Simulation summary

At the r2SCAN+rVV10 level, Sr3ZnO (Pm-3m) shows an interband imaginary permittivity ε″ at 3 eV of 5.0 and an interband imaginary permittivity ε″ at 5 eV of 3.3. At the r2SCAN level, LaAu2Ge3 (I4/mmm, tetragonal) shows an interband imaginary permittivity ε″ at 3 eV of 14 and an interband imaginary permittivity ε″ at 5 eV of 7.4. At the r2SCAN level, MnRuZn2 (I4/mmm, tetragonal) shows an interband imaginary permittivity ε″ at 0.5 eV of 24, an interband imaginary permittivity ε″ at 0.75 eV of 20, an interband imaginary permittivity ε″ at 1 eV of 18, an interband imaginary permittivity ε″ at 1.25 eV of 19, an interband imaginary permittivity ε″ at 1.5 eV of 19 and an interband imaginary permittivity ε″ at 2 eV of 21. According to r2SCAN, Y3RuGe3 (C2/m, monoclinic) has an interband imaginary permittivity ε″ at 3 eV of 13 and an interband imaginary permittivity ε″ at 5 eV of 10. At the r2SCAN level, Cr2Ir (Fd-3m, cubic) shows an interband imaginary permittivity ε″ at 0.5 eV of 171, an interband imaginary permittivity ε″ at 0.75 eV of 111, an interband imaginary permittivity ε″ at 1 eV of 46, an interband imaginary permittivity ε″ at 1.25 eV of 30, an interband imaginary permittivity ε″ at 1.5 eV of 39 and an interband imaginary permittivity ε″ at 2 eV of 41. According to r2SCAN, BaAg2In4 (Cmmm, orthorhombic) has an interband imaginary permittivity ε″ at 0.5 eV of 57, an interband imaginary permittivity ε″ at 0.75 eV of 49, an interband imaginary permittivity ε″ at 1 eV of 47, an interband imaginary permittivity ε″ at 1.25 eV of 41, an interband imaginary permittivity ε″ at 1.5 eV of 34 and an interband imaginary permittivity ε″ at 2 eV of 21. At the r2SCAN level, Np3Se4 (I-43d, cubic) shows an interband imaginary permittivity ε″ at 0.5 eV of 15, an interband imaginary permittivity ε″ at 0.75 eV of 8.8, an interband imaginary permittivity ε″ at 1 eV of 5.9, an interband imaginary permittivity ε″ at 1.25 eV of 6.9, an interband imaginary permittivity ε″ at 1.5 eV of 6.8 and an interband imaginary permittivity ε″ at 2 eV of 6.1. At the r2SCAN level, BaLaGa4 (Immm, orthorhombic) shows an interband imaginary permittivity ε″ at 3 eV of 11 and an interband imaginary permittivity ε″ at 5 eV of 6.9.